According to r²SCAN + SOC, electrons in TaIrSi (Pnma, orthorhombic) (remark: The undoped crystal's own electrons and holes change the coefficient by 10 μV/K or more up to 10²¹ per cm³ at 300 K, up to 10²¹ at 600 K and up to 10²¹ at 900 K, and the second set's often at heavier doping and lower temperature too. Those values hang on the overlap, and on giving electrons and holes the same relaxation time. HSE06 gives these bands no gap) has a thermoelectric power at 900 K and a carrier density of 1e+18 cm⁻³ of -5 μV/K, a thermoelectric power at 900 K and a carrier density of 1e+19 cm⁻³ of -5 μV/K, a thermoelectric power at 900 K and a carrier density of 1e+20 cm⁻³ of -6 μV/K and a thermoelectric power at 900 K and a carrier density of 1e+21 cm⁻³ of -12 μV/K.

At the r²SCAN + SOC level, holes in Ga₂GeTe (I4̄2d, tetragonal) (remark: The undoped crystal's own electrons and holes change the coefficient by 10 μV/K or more up to 10¹⁸ per cm³ at 900 K, and the second set's often at heavier doping and lower temperature too. Those values hang on the gap, and on giving electrons and holes the same relaxation time. r2SCAN usually makes a gap too narrow. HSE06 gives these bands a gap of 1.00 eV) shows a thermoelectric power at 900 K and a carrier density of 1e+18 cm⁻³ of 226 μV/K, a thermoelectric power at 900 K and a carrier density of 1e+19 cm⁻³ of 394 μV/K, a thermoelectric power at 900 K and a carrier density of 1e+20 cm⁻³ of 220 μV/K and a thermoelectric power at 900 K and a carrier density of 1e+21 cm⁻³ of 95 μV/K.

According to HSE06 + SOC, electrons in ZnInGaSe₄ (I4̄, tetragonal) has a thermoelectric power at 900 K and a carrier density of 1e+18 cm⁻³ of -406 μV/K, a thermoelectric power at 900 K and a carrier density of 1e+19 cm⁻³ of -217 μV/K and a thermoelectric power at 900 K and a carrier density of 1e+20 cm⁻³ of -80 μV/K.

According to HSE06 + SOC, holes in CaAg₆F₈ (R3̄, rhombohedral) (remark: The holes are so heavy that they may hop rather than move in bands, which the calculation assumes) has a thermoelectric power at 900 K and a carrier density of 1e+18 cm⁻³ of 865 μV/K, a thermoelectric power at 900 K and a carrier density of 1e+19 cm⁻³ of 666 μV/K, a thermoelectric power at 900 K and a carrier density of 1e+20 cm⁻³ of 468 μV/K and a thermoelectric power at 900 K and a carrier density of 1e+21 cm⁻³ of 269 μV/K.

At the HSE06 + SOC level, holes in CuCo₄GaS₈ (F4̄3m, cubic) shows a thermoelectric power at 900 K and a carrier density of 1e+18 cm⁻³ of 768 μV/K, a thermoelectric power at 900 K and a carrier density of 1e+19 cm⁻³ of 572 μV/K, a thermoelectric power at 900 K and a carrier density of 1e+20 cm⁻³ of 375 μV/K and a thermoelectric power at 900 K and a carrier density of 1e+21 cm⁻³ of 184 μV/K.

According to r²SCAN + SOC, electrons in Zn3InAlSe6 (R3) has a thermoelectric power at 900 K and a carrier density of 1e+18 cm⁻³ of -428 μV/K, a thermoelectric power at 900 K and a carrier density of 1e+19 cm⁻³ of -237 μV/K and a thermoelectric power at 900 K and a carrier density of 1e+20 cm⁻³ of -96 μV/K.

At the HSE06 + SOC level, holes in InAl₂P₃ (Cc, monoclinic) shows a thermoelectric power at 900 K and a carrier density of 1e+18 cm⁻³ of 719 μV/K, a thermoelectric power at 900 K and a carrier density of 1e+19 cm⁻³ of 520 μV/K, a thermoelectric power at 900 K and a carrier density of 1e+20 cm⁻³ of 325 μV/K and a thermoelectric power at 900 K and a carrier density of 1e+21 cm⁻³ of 142 μV/K.

At the r²SCAN + SOC level, electrons in KOH (P2₁/c, monoclinic) shows a thermoelectric power at 900 K and a carrier density of 1e+18 cm⁻³ of -538 μV/K, a thermoelectric power at 900 K and a carrier density of 1e+19 cm⁻³ of -341 μV/K and a thermoelectric power at 900 K and a carrier density of 1e+20 cm⁻³ of -158 μV/K.

At the r²SCAN + SOC level, holes in Na₂ZrSe₃ (C2/m, monoclinic) shows a thermoelectric power at 900 K and a carrier density of 1e+18 cm⁻³ of 676 μV/K, a thermoelectric power at 900 K and a carrier density of 1e+19 cm⁻³ of 479 μV/K, a thermoelectric power at 900 K and a carrier density of 1e+20 cm⁻³ of 289 μV/K and a thermoelectric power at 900 K and a carrier density of 1e+21 cm⁻³ of 135 μV/K.

At the r²SCAN + SOC level, electrons in PbFCl-type NdSeF shows a thermoelectric power at 900 K and a carrier density of 1e+18 cm⁻³ of -532 μV/K, a thermoelectric power at 900 K and a carrier density of 1e+19 cm⁻³ of -337 μV/K and a thermoelectric power at 900 K and a carrier density of 1e+20 cm⁻³ of -155 μV/K.

According to r²SCAN + SOC, holes in MoO₂Cl₂·H₂O (Pmn2₁, orthorhombic) has a thermoelectric power at 900 K and a carrier density of 1e+18 cm⁻³ of 880 μV/K, a thermoelectric power at 900 K and a carrier density of 1e+19 cm⁻³ of 681 μV/K, a thermoelectric power at 900 K and a carrier density of 1e+20 cm⁻³ of 483 μV/K and a thermoelectric power at 900 K and a carrier density of 1e+21 cm⁻³ of 285 μV/K.

At the HSE06 + SOC level, electrons in Na₃MgHP₂O₈ (P1̄, triclinic) shows a thermoelectric power at 900 K and a carrier density of 1e+18 cm⁻³ of -544 μV/K, a thermoelectric power at 900 K and a carrier density of 1e+19 cm⁻³ of -347 μV/K and a thermoelectric power at 900 K and a carrier density of 1e+20 cm⁻³ of -163 μV/K.

At the HSE06 + SOC level, holes in Ca₂Sb₂O₇ (Imma, orthorhombic) shows a thermoelectric power at 900 K and a carrier density of 1e+18 cm⁻³ of 798 μV/K, a thermoelectric power at 900 K and a carrier density of 1e+19 cm⁻³ of 600 μV/K, a thermoelectric power at 900 K and a carrier density of 1e+20 cm⁻³ of 402 μV/K and a thermoelectric power at 900 K and a carrier density of 1e+21 cm⁻³ of 206 μV/K.

According to HSE06 + SOC, holes in Zr₂FePtSb₂ (I4̄2d, tetragonal) has a thermoelectric power at 900 K and a carrier density of 1e+18 cm⁻³ of 804 μV/K, a thermoelectric power at 900 K and a carrier density of 1e+19 cm⁻³ of 610 μV/K, a thermoelectric power at 900 K and a carrier density of 1e+20 cm⁻³ of 412 μV/K and a thermoelectric power at 900 K and a carrier density of 1e+21 cm⁻³ of 218 μV/K.

According to r²SCAN + SOC, electrons in InGa3O6 (P-1) has a thermoelectric power at 900 K and a carrier density of 1e+18 cm⁻³ of -459 μV/K, a thermoelectric power at 900 K and a carrier density of 1e+19 cm⁻³ of -265 μV/K and a thermoelectric power at 900 K and a carrier density of 1e+20 cm⁻³ of -103 μV/K.

At the HSE06 + SOC level, holes in MgHgTe₂ (P4̄m2, tetragonal) shows a thermoelectric power at 900 K and a carrier density of 1e+18 cm⁻³ of 639 μV/K, a thermoelectric power at 900 K and a carrier density of 1e+19 cm⁻³ of 444 μV/K, a thermoelectric power at 900 K and a carrier density of 1e+20 cm⁻³ of 252 μV/K and a thermoelectric power at 900 K and a carrier density of 1e+21 cm⁻³ of 103 μV/K.